First-principles data

At the DFT (r2SCAN) level, Ti4MnRu3 (space group P4/mmm) shows a Ti 3d projected DOS at the Fermi level (states/eV per Ti atom) of 0.29, a Mn 3d projected DOS at the Fermi level (states/eV per Mn atom) of 0.63 and a Ru 4d projected DOS at the Fermi level (states/eV per Ru atom) of 0.10.
According to DFT (r2SCAN), Cr3Se2S2 (space group C2/m) has a Cr 3d projected DOS at the Fermi level (states/eV per Cr atom) of 0.26, a Se 4p projected DOS at the Fermi level (states/eV per Se atom) of 0.12 and a S 3p projected DOS at the Fermi level (states/eV per S atom) of 0.11.
At the r2SCAN+rVV10 level, CsTl4Sb2 (space group Cmmm) shows a Tl 6s projected DOS at the Fermi level (states/eV per Tl atom) of 0.071, a Tl 6p projected DOS at the Fermi level (states/eV per Tl atom) of 0.29, a Sb 5s projected DOS at the Fermi level (states/eV per Sb atom) of 0.035 and a Sb 5p projected DOS at the Fermi level (states/eV per Sb atom) of 0.29.
According to DFT (r2SCAN), SrAu5Sn2 (space group Immm) has a Sr 4d projected DOS at the Fermi level (states/eV per Sr atom) of 0.29, an Au 5d projected DOS at the Fermi level (states/eV per Au atom) of 0.083, a Sn 5s projected DOS at the Fermi level (states/eV per Sn atom) of 0.072 and a Sn 5p projected DOS at the Fermi level (states/eV per Sn atom) of 0.55.